DFT results

| Formula | Space group | Method | Result |
|---|---|---|---|
| ordered Mg₀.₄Hg₀.₆Se₀.₂S₀.₂Te₀.₆ | C222₁, No. 20 | GGA-PBEsol | cell volume V (40 atoms) 1240 Å³ |
| Fe₈Ge₃O₁₆ | P1, No. 1 | r²SCAN+U | volume of the conventional unit cell (27 atoms) 292.4 Å³ |
| AuCrTe₂ | P-3m1, No. 164 | GGA-PBEsol | cell volume V 90.79 Å³; number of formula units Z 1; volume per atom 22.70 Å³ |
| Hf₂Ti₂BiSb | I4mm, No. 107 | GGA-PBEsol | volume of the unit cell (Z = 2) 242.5 Å³ |
| Ca₂As₃ | P2/c, No. 13 | r²SCAN | cell volume V 962.0 Å³; number of atoms in the cell 40; volume per atom 24.05 Å³ |
| Th₂NPO | P3m1, No. 156 | LDA | unit-cell volume 92.84 Å³; number of atoms in the cell 5 |
| LaCu₄Al₆ | P-6m2, No. 187 | r²SCAN | unit cell volume 174.0 Å³; number of formula units Z 1; volume per atom 15.82 Å³ |
| Ho6OsO12 | R-3 | r²SCAN | unit cell volume (hexagonal axes) 754.7 Å³; number of atoms in the cell 57 |